Computed values

With r2SCAN+D3(BJ), we obtain for GeILaZn (R-3m, No. 166) a unit cell volume (hexagonal axes) of 696.1 Å³ and a number of formula units Z of 6.
With MACE-MPA-0 (machine-learned potential), we obtain for TiIrGe (titanium iridium germanide) (P-6m2, No. 187) a cell volume V of 45.42 Å³ and a number of atoms in the cell of 3.
Calculations on ZrRuN2 (zirconium ruthenium nitride) (P-3m1, No. 164) with PBEsol yield a unit cell volume (4 atoms) of 43.06 Å³ and a volume per atom of 10.76 Å³.
With r2SCAN+rVV10, we obtain for Ba2SrI6 (barium strontium iodide) (P-62m, No. 189) a cell volume V (Z = 1) of 358.1 Å³ and a volume per atom of 39.79 Å³.
With PET-MAD-S 1.6 (machine-learned potential), we obtain for Hg2Mg3SSe4 (R3m, No. 160) a unit cell volume (hexagonal axes, 30 atoms) of 809.7 Å³.
Calculations on GaAlP2 (P-4m2) with PBEsol yield a cell volume V of 162.2 Å³ and a number of atoms in the cell of 8.
Calculations on Hf3TaAl2C2 (hafnium tantalum aluminum carbide) (P3m1, No. 156) with r2SCAN+rVV10 yield a cell volume V (8 atoms) of 126.2 Å³.
With MACE-MPA-0 (machine-learned potential), we obtain for the Y-Ir compound YIr (P63/mmc, No. 194) a volume of the conventional unit cell (4 atoms) of 93.10 Å³.